Computed values

Task: estimate the DFT-r2SCAN result for Cu2YGe2 in No. 129.
Answer: ρ_calc 7.15 g/cm3